First-principles data

crystal & symmetry & case & theory & remark & surface energy [J/m2] \\
\hline
hexagonal strontium aluminum rhodium oxide (Sr$_2$AlRhO$_6$) & P6$_3$mc & (10$\bar{1}$2) slab & DFT (r2SCAN) & - & 1.2 \\
tetragonal Mn-Ga compound Mn$_3$Ga$_2$ & I4/mmm & (107) slab & DFT (r2SCAN) & - & 1.4 \\
A15 AlV$_3$ & - & (100) slab, terminated by a half-occupied layer of V, with V$_2$Al beneath & DFT (r2SCAN) & - & 2.3 \\
cubic Ta-Ru compound TaRu$_3$ & Pm$\bar{3}$m & (110) slab, terminated by a half-occupied layer of Ru, with TaRu beneath & DFT (r2SCAN) & - & 2.8 \\
monoclinic CsIO$_3$ (caesium iodate) & P2$_1$/m & (110) slab & DFT (r2SCAN) & perhaps lowered by a distortion & 0.1 \\
monoclinic mercury cadmium platinum oxide (Hg$_8$Cd$_7$PtO$_{16}$) & C2/m & (130) slab & DFT (r2SCAN) & may be polar & 0.6 \\
hexagonal La-Mg-Ga compound LaMg$_3$Ga$_2$ & P6/mmm & (20$\bar{2}$1) slab & DFT (r2SCAN) & - & 0.9 \\
cubic sodium bismuth telluride (NaBiTe$_2$) & Fd$\bar{3}$m & (210) slab & DFT (r2SCAN) & - & 0.3 \\
tetragonal silver cadmium tin telluride (Ag$_2$CdSnTe$_4$) & I$\bar{4}$2m & (001) slab, terminated by a half-occupied layer of Ag, with 2 Te beneath & r²SCAN+rVV10 & - & 0.3 \\
monoclinic ruthenium tin selenide (RuSnSe) & P2$_1$/c & (010) slab, 9.4 Å film & DFT (r2SCAN) & - & 0.7 \\
BaIn2Te4 & P4/nbm & (101) surface, 10.9 Å film & hybrid DFT (HSE06) & - & 0.4 \\
rhombohedral yttrium tungsten oxide (Y$_6$WO$_{12}$) & R$\bar{3}$ & (0001) slab & r²SCAN+rVV10 & - & 1.1 \\
orthorhombic rubidium thallium gold iodide (RbTlAu$_2$I$_4$) & I222 & (001) slab, 4.3 Å film & hybrid DFT (HSE06) & - & 0.0 \\
monoclinic Sr$_2$MgWO$_6$ (strontium magnesium tungstate) & P2$_1$/c & (11$\bar{3}$) slab & DFT (r2SCAN) & - & 1.2 \\
orthorhombic titanium iridium germanide (TiIrGe) & Pnma & (001) slab, 11.0 Å film & mBEEF & doubtful: it includes the strain energy of another functional's geometry & 2.3 \\
monoclinic titanium molybdenum carbide (Ti$_2$Mo$_2$C$_3$) & C2/m & (201) slab & DFT (r2SCAN) & - & 2.5 \\